First-principles data

According to r2SCAN, B2 ScMg (space group Pm-3m, no. 221) has a cell volume of 46.58 Å³, a number of atoms in the cell of 2 and a volume per atom of 23.29 Å³.
At the MS-B86bl level, Bi<sub>2</sub>AsS (space group R-3m, no. 166) shows a cell volume V (hexagonal axes) of 313.1 Å³ and a number of formula units Z of 3.
At the HSE06 level, TlLaOSe<sub>2</sub> (space group Aem2, no. 39) shows a unit cell volume of 473.7 Å³, a number of formula units Z of 4 and a volume per atom of 23.69 Å³.
According to r2SCAN, CuPbBi (space group F-43m) has a cell volume (12 atoms) of 308.9 Å³.
According to revTPSS, Al<sub>2</sub>NiNb (space group I-4m2, no. 119) has a conventional cell volume (8 atoms) of 115.9 Å³.
According to MACE-MPA-0 (machine-learned potential), Ga<sub>2</sub>NiCoIr<sub>2</sub>FeHf (space group I2<sub>1</sub>2<sub>1</sub>2<sub>1</sub>, no. 24) has a conventional cell volume of 450.0 Å³ and a number of formula units Z of 4.
At the PBE+D3(BJ) level, NbWS4 (space group Cm) shows a unit cell volume (12 atoms) of 213.2 Å³ and a volume per atom of 17.77 Å³.
According to PBE+D3(BJ), ZrHf<sub>2</sub>S<sub>2</sub>Se<sub>4</sub> (space group Cm, no. 8) has a volume of the unit cell (Z = 2) of 423.2 Å³.
At the r2SCAN level, ZnRhSr<sub>2</sub> (space group Amm2, no. 38) shows a unit cell volume (8 atoms) of 226.5 Å³.
According to r2SCAN+D3(BJ), GaInSe<sub>2</sub> (space group P3m1, no. 156) has a volume of the conventional unit cell (8 atoms) of 215.5 Å³.
According to r2SCANh, Mg<sub>4</sub>TeSe<sub>2</sub>S (space group Pmn2<sub>1</sub>, no. 31) has a conventional cell volume of 430.4 Å³ and a number of atoms in the cell of 16.
According to PBEsol, AuMoHf<sub>2</sub> (space group Fm-3m, no. 225) has a cell volume (16 atoms) of 289.9 Å³.
At the r2SCAN level, Pt2Ga2Al (space group P-3m1) shows a unit cell volume (Z = 1) of 80.80 Å³ and a volume per atom of 16.16 Å³.
At the HSE06 level, HfSiO4 (space group I41/amd) shows a unit-cell volume (24 atoms) of 255.9 Å³ and a volume per atom of 10.66 Å³.
According to r2SCAN, CuSr<sub>5</sub>F<sub>12</sub> (space group Cmm2, no. 35) has a volume of the unit cell (36 atoms) of 582.8 Å³.
At the PBEsol level, TiHfSr<sub>2</sub>O<sub>6</sub> (space group C2/m, no. 12) shows a cell volume V of 252.4 Å³ and a number of atoms in the cell of 20.
According to r2SCAN, AgMgLa (space group P-6m2, no. 187) has a unit-cell volume of 77.61 Å³ and a number of atoms in the cell of 3.
According to r2SCAN, Pb<sub>3</sub>Ge<sub>2</sub>SSe<sub>4</sub> (space group R3m, no. 160) has a unit-cell volume (hexagonal axes, Z = 3) of 791.1 Å³ and a volume per atom of 26.37 Å³.
According to GFN1-xTB (tight binding), dhcp Pd has a volume of the conventional unit cell of 63.37 Å³ and a number of atoms in the cell of 4.
At the GFN1-xTB (tight binding) level, ZrNbSe4 (space group P2/m) (remark: doubtful: it relaxed to a cell whose proportions differ from the given one's by over 8%) shows a cell volume V (6 atoms) of 124.0 Å³.
At the PBEsol level, Ti2MnCN2 (space group P3m1) shows a volume of the conventional unit cell (6 atoms) of 54.07 Å³.
According to PBEsol, c-Si has a conventional cell volume (8 atoms) of 162.8 Å³ and a volume per atom of 20.35 Å³.
According to r2SCAN, Pt<sub>6</sub>Ni<sub>2</sub>CoTi<sub>3</sub> (space group P4/mmm, no. 123) has a cell volume (Z = 1) of 167.3 Å³.
According to r2SCAN, hcp Ru (space group P63/mmc) has a unit-cell volume of 26.98 Å³ and a number of atoms in the cell of 2.
At the r2SCAN+U level, AlCdO<sub>2</sub> (space group R-3m, no. 166) shows a unit cell volume (hexagonal axes, 12 atoms) of 141.2 Å³.
According to r2SCAN, Al<sub>4</sub>La<sub>7</sub>B<sub>36</sub> (space group I4/mmm, no. 139) has a cell volume V (94 atoms) of 1065 Å³.
According to r2SCAN, IrRuTi<sub>2</sub> (space group Fm-3m, no. 225) has a conventional cell volume (Z = 4) of 233.5 Å³.
According to r2SCAN+rVV10, Zr<sub>4</sub>InS<sub>8</sub> (space group R-3m, no. 166) has a cell volume (hexagonal axes, 39 atoms) of 971.5 Å³.
According to PBEsol, at 300 K with vibrations, on the crystal relaxed again in that, TmPO4 (space group I41/amd) has a cell volume V of 276.5 Å³ and a number of atoms in the cell of 24.
According to optB88-vdW, NbTiN<sub>2</sub> (space group P-6m2, no. 187) has a cell volume of 42.08 Å³ and a number of atoms in the cell of 4.
According to HSEsol, Al<sub>2</sub>Mg<sub>3</sub>O<sub>6</sub> (space group R3m, no. 160) has a cell volume V (hexagonal axes) of 337.9 Å³, a number of formula units Z of 3 and a volume per atom of 10.24 Å³.
At the r2SCAN level, Al<sub>4</sub>Ga<sub>3</sub>LiCa<sub>2</sub> (space group P-4m2, no. 115) shows a conventional cell volume (Z = 1) of 199.1 Å³ and a volume per atom of 19.91 Å³.